Calculations on Ag4Sc (I4/m, no. 87) with r2SCAN yield a wavelength of the reflectance dip of 440 nm and a reflectivity at the dip of 48 %.

With r2SCAN, we obtain for ordered AgIn0.5Ga0.5 (R-3m, no. 166) a wavelength of the reflectance dip of 740 nm and a reflectivity at the dip of 77 %.

Calculations on Ga6CuNi5 (Cmmm, no. 65) with r2SCAN yield a wavelength of the reflectance dip of 710 nm and a reflectivity at the dip of 38 %.

With r2SCAN, we obtain for IrCo4Ti (F-43m, no. 216) a wavelength of the reflectance dip of 420 nm and a reflectivity at the dip of 53 %.

Calculations on NiMn3 (Fm-3m, no. 225) with r2SCAN yield a wavelength of the reflectance dip of 730 nm and a reflectivity at the dip of 36 %.

Calculations on GaCaSrSi (Amm2, no. 38) with r2SCAN yield a wavelength of the reflectance dip of 510 nm and a reflectivity at the dip of 38 %.

Calculations on AlCrB (Cmcm, no. 63) with r2SCAN yield a wavelength of the reflectance dip of 450 nm and a reflectivity at the dip of 46 %.

With r2SCAN, we obtain for Al3Pd2Nb (P4/mmm, no. 123) a wavelength of the reflectance dip of 430 nm and a reflectivity at the dip of 44 %.